Compound, Symmetry, Case, Theory, Remark, Directionally averaged linear coefficient of thermal expansion (CTE) at 300 K [ppm/°C], Grüneisen constant γ at 300 K, Cp (300 K) [J/(mol K)], S(298.15 K) [J/(mol K)], measured
tetragonal Sc2SbAs, "P4/mmm, no. 123", -, PET-OMAD-S (machine-learned potential), "doubtful: differences from other cells or methods may come from unequal k-meshes, smearings or other settings", 14.82, 1.913, 96.56, 132.92, -
AlB2-type ScB2, -, -, DFT-r2SCAN, -, 5.780, 1.268, 48.99, 33.45, "linear thermal expansion coefficient = 7.1 10⁻⁶/K (293 to 873 K, average over directions)"
YCd, R-3m, -, DFT-PBEsol, -, 11.71, 1.363, 50.98, 92.36, -
tetragonal Pt4S3O, "I-42m, no. 121", -, PET-OMAD-S (machine-learned potential), -, 5.202, 0.934, 170.96, 223.04, -
Bi2ScAlO6, R3, -, DFT-r2SCAN, -, 6.404, 0.817, 197.8, 214.8, -
Ca3CdF8, Pm-3m, -, PET-OMAD-S (machine-learned potential), -, 19.22, 1.916, 274.3, 295.1, -
cubic Ti6In2CN, "Fm-3m, no. 225", -, DFT-r2SCAN, -, 7.713, 1.531, 220.3, 256.5, -
Ni3PdSi8, Pm-3m, -, PET-OMAD-S (machine-learned potential), -, 11.21, 1.827, 266.4, 281.2, -
AgB, R-3m, -, DFT-PBEsol, -, 13.62, 2.063, 41.98, 56.98, -
tetragonal SrMg5N2Sb2, "I4/mmm, no. 139", -, PET-OMAD-S (machine-learned potential), -, 16.10, 1.748, 227.5, 281.8, -
Y2TiAl9, P-3m1, -, DFT-r2SCAN, -, 12.65, 1.609, 276.6, 301.1, -
MoSi2-type FeAl2, I4/mmm, -, PET-OMAD-S (machine-learned potential), -, 11.11, 1.722, 65.07, 62.82, FeAl2 (phase not stated): linear thermal expansion coefficient = 11.2 10⁻⁶/K (293 K)
MgGeP2, I-42d, -, DFT-r2SCAN, -, 4.063, 0.536, 86.76, 100.52, -
rock-salt HfN, -, -, DFT-PBEsol, -, 6.038, 1.830, 40.02, 44.02, "linear thermal expansion coefficient = 6.9 10⁻⁶/K (fcc), heat capacity = 39.4 J/(mol K) (298.15 K), standard entropy = 45.66 J/(mol K) (298 K)"
zinc-blende SnC, -, -, DFT-PBEsol, -, 4.129, 0.868, 37.04, 40.32, -
FeSi, Pm-3m, at 3 GPa, DFT-PBEsol, -, 8.466, 2.024, 42.48, 37.86, "FeSi (P213) at ambient pressure: linear thermal expansion coefficient = 13 10⁻⁶/K (298 K), heat capacity = 11.6 cal/(mol K) (293 K), standard entropy = 11 cal/(mol K) (298 K)"
tetragonal Zr2SiGeO8, "I-4m2, no. 119", -, DFT-PBEsol, -, 2.627, 0.640, 211.4, 193.0, -
cubic ZrC, -, -, DFT-r2SCAN, -, 5.664, 1.631, 38.18, 33.80, "linear thermal expansion coefficient = 6.73 10⁻⁶/K (B1), heat capacity = 36.509 J/(mol K) (298 K), standard entropy = 7.96 cal/(mol K) (single crystal, 298.15 K)"
half-Heusler TiPtGe, "F-43m, no. 216", -, DFT-PBEsol, -, 6.980, 1.588, 69.96, 91.05, -
zinc-blende InN, -, -, DFT-PBEsol, -, 3.859, 0.745, 39.32, 45.84, "InN (P63mc): linear thermal expansion coefficient = 3.83 10⁻⁶/K; InN (hexagonal, P63mc): standard entropy = 43.5 J/(mol K) (298 K); InN (wurtzite, P63mc): heat capacity = 41.22 J/(mol K)"
rock-salt YS, Fm-3m, -, DFT (LDA), -, 10.30, 1.796, 46.60, 57.60, -
orthorhombic Sn3PtO8, "Immm, no. 71", -, DFT-PBEsol, -, 3.106, 0.730, 222.2, 220.2, -
tetragonal HfTiSi2O8, "I-4m2, no. 119", -, PET-OMAD-S (machine-learned potential), -, 3.814, 0.936, 202.7, 176.4, -
Zr2HfGeO8, I-4, -, PET-OMAD-S (machine-learned potential), -, 6.487, 1.401, 225.5, 212.5, -